First-principles data

monoclinic C7H4Cl2O in P2_1, +3% (001) biaxial strain by HSE06+D3 => longest H bond length in the first coordination shell 1.106 Å, strain perpendicular to the (001) plane -2.863 %
monoclinic C4H16Cd2O15S in C2/c by r2SCAN+rVV10 => average Cd Bader charge 1.44 e, average H Bader charge 0.50 e, average C Bader charge 1.10 e, average O Bader charge -1.29 e, average S Bader charge 4.08 e
quartz (SiO2) in P3_221, C_Si–C_Si by HSE06 (remark: C_Si–C_Si(0) may not be converged; the host may rearrange around C_Si–C_Si(-1)) => acceptor ionization energy (0/-1) 6.03 eV, (0/-1) defect level below the bottom of the conduction band 1.75 eV
tetragonal ZnAl in P4/nmm by r2SCAN => bulk modulus B_0 91 GPa
monoclinic MoTe2(001)/cubic GaAs(110) junction by r2SCAN+rVV10 => shortest distance across the interface 3.43 Å, interfacial dipole shift -0.03 eV
tetragonal MnRh4Al5 in P4/mmm by r2SCAN => manganese site moment 3.05 μB
trigonal KNaSbH in P3m1 by vdW-DF2 => min. optical phonon freq. at Γ (imag. as negative) 52.59 cm⁻¹
tetragonal Nd5Ga3 in I4/mcm, (101) surface, outermost layer half a layer of Nd, subsurface Nd and Ga by r2SCAN => vertical relaxation of surface neodymium (negative towards the centre of the slab) -0.24 Å
tetragonal Sc2MnGa in P4/mmm by MACE-MPA-0 (machine-learned potential) => min. optical phonon freq. at Γ (imag. as negative) 123.1 cm⁻¹
cubic NbIrCoAl in F-43m by PET-OMat-S (machine-learned potential) => min. optical phonon freq. at Γ (imag. as negative) 145.1 cm⁻¹
zinc blende CdTe by r2SCAN => average lattice thermal conductivity at 300 K 6.616 W/m-K, κ_l,avg (300 K, no isotope scattering) 6.766 W/m-K [measured: thermal conductivity = 0.0628 W/(cm K), or 6.28 W/(m K) (zincblende, approximate)]
Ta2B on InGaAs2(110) by r2SCAN => interfacial energy σ 1.28 J/m^2
ScGeSbO6 in P42nm by r2SCAN => energy above the convex hull 48 meV per atom, cohesive energy 5.33 eV/atom, theoretical density 5.67 g/cm^3, formation enthalpy with spin-orbit coupling -2.269 eV/atom
HgGaPaBr6 in P-31c by r2SCAN+rVV10 => V_zz at the Br nucleus -7.29 ×10²¹ V/m², asymmetry parameter of the electric field gradient at Br 0.80, size of the Br NMR quadrupolar coupling C_Q 54.4 MHz, highest Br NQR frequency 30.0 MHz
orthorhombic CaAl2S4 in Pnma by r2SCAN => square root of the a-axis mean-square displacement of S at 298 K 0.097 Å, b-axis RMS displacement of S at 298 K 0.092 Å, rms displacement of S along c at 298 K 0.089 Å
orthorhombic CsAg2F3 in Immm by r2SCAN+D3(BJ)-ATM+SOC => conduction-band effective mass 0.46 mₑ
triclinic Ba2Cu7(AsO4)6 in P-1, calculated at 600 K by r2SCAN => wavenumber below which modes carry 50% of the heat in a polycrystal with 100 nm grains 41 cm⁻¹, wavenumber below which modes carry 90% of the heat in a polycrystal with 100 nm grains 186 cm⁻¹
hexagonal DyAuGe in P6_3mc, holes in the valence band by HSE06 => Seebeck coefficient α for a doping density of 1e+18/cm³ at 300 K -24 μV K⁻¹, Seebeck coefficient α for a doping density of 1e+19/cm³ at 300 K -23 μV K⁻¹, Seebeck coefficient α for a doping density of 1e+20/cm³ at 300 K -8 μV K⁻¹
tetragonal ZnTa2O6 in P4_2/mnm, (110) surface by r2SCAN => γ_surf 0.94 J/m^2
orthorhombic Ni2P in Pnma by r2SCAN => Ni 3d partial density of states at the Fermi level per eV per Ni atom 0.69, P 3p partial density of states at the Fermi level per eV per P atom 0.39
tetragonal FePb2 in P4_2/mnm by PBEsol (remark: not the ground state; without LO-TO splitting) => highest Γ-point phonon frequency 248 cm⁻¹
tetragonal MgSc2Ni in P4/mmm by PET-OMat-S (machine-learned potential) => average volume per atom 19.8 Å³/atom
Cd3Mg3SSe5 in P3m1 by PBEsol => min. optical phonon freq. at Γ (imag. as negative) 22.26 cm⁻¹
monoclinic Ti2Pd5Pt5 in C2/m by r2SCAN => small-sphere absorption in water over the 400–700 nm range 8.4 μm²/μm³, small-sphere absorption in water over the 700–1350 nm range 3.0 μm²/μm³